Calculated properties

Q: What does r2SCAN+U give for potassium lithium iron fluoride (K2LiFeF6) (P4/mmm, no. 123)?
A: The theoretical Eg is 2.95 eV.

Q: What does r2SCAN+rVV10 give for ScZn2 (P6/mmm)?
A: The largest principal value of the plasma frequency tensor is 6.93 eV and the range of the plasma energy ħω_p over all directions (highest minus lowest) is 1.95 eV.

Task: estimate the r2SCAN meta-GGA result for La13Ni2Al4 intermetallic (Immm, no. 71).
Answer: theoretical Eg 0.00 eV

Task: estimate the a calculation of effective masses (r2SCAN on HSE06+D3's structure, without spin-orbit coupling) result for niobium dioxychloride (P21/m, no. 11).
Answer: mean hole effective mass mh* 4.58 m0, electron density-of-states effective mass 1.06 m0, minimum directional electron effective mass 0.54 m0, electron effective mass in the heaviest direction 5.80 m0, vertical energy gap from the conduction band edge to the next band up 0.31 eV and valence-band DOS effective mass 9.23 m0

Task: estimate the r2SCAN meta-GGA result for cesium barium iron arsenide (CsBaFe4As4) (Cmmm, no. 65).
Answer: density ρ 5.84 g/cc, energy relative to competing phases 21 meV/atom, E_coh per atom 3.79 eV/atom and N(EF) 0.36 per eV per atom

Q: What does r2SCAN+rVV10 give for potassium lithium cadmium sulfide (K8Li8Cd3S11) (P3m1, no. 156)?
A: The theoretical lowest direct bandgap is 2.08 eV.

Q: What does HSE06 hybrid DFT give for Li2GeWO6 (R3, no. 146)?
A: The theoretical lowest direct bandgap is 4.38 eV.

Task: estimate the PBEsol+DMFT at 600 K, paramagnetic result for iron(IV) fluoride (P42/mnm, no. 136) (double counting: following, kelvin: 600).
Answer: gap in the paramagnetic DMFT spectral function 0.5 eV, largest long-lived local moment of the paramagnet along a single axis from dynamical mean-field theory 3.9 μ_B and maximum root-mean-square z component of the instantaneous local moment in DMFT 4.00 μ_B

Task: estimate the GGA-PBEsol result for fluorite-type AuGa2 (ε = +2.4% along [001], all other strain components zero) (remark: without LO-TO splitting).
Answer: highest phonon wavenumber at q = 0 (without LO–TO splitting) 144 cm^-1

Q: What does r2SCAN meta-GGA give for thorium cobalt boride (ThCoB) (P4/nmm, no. 129)?
A: The formation energy per atom is -0.38 eV/atom.

Task: estimate the PET-MAD-S 1.6 (machine-learned potential) result for AuCuIn2 intermetallic (P-3m1, no. 164).
Answer: cell volume per atom 20.5 Å³ per atom

Task: estimate the r2SCAN meta-GGA result for cesium lithium oxide (Cs3LiO) (P63/mcm, no. 193).
Answer: formation energy per atom -0.82 eV/atom

Task: estimate the r2SCAN+rVV10 result for Sn5Sb2Te8 (I4/mmm, no. 139).
Answer: cell volume per atom 32.0 Å³ per atom

Task: estimate the r2SCAN+U result for rubidium manganese oxide (Rb3MnO4) (P21/m, no. 11).
Answer: density ρ 3.92 g/cc

Q: What does rev-vdW-DF2 give for a nanosheet of VCrO2Cl2 (Pmm2, no. 25) (layer count 3)?
A: The cleaving energy is 0.22 J/m^2.

Q: What does r2SCAN meta-GGA give for BaPbBiTaO6 (R3, no. 146)?
A: The density ρ is 8.78 g/cc, the energy relative to competing phases is 52 meV/atom and the E_coh per atom is 5.53 eV/atom.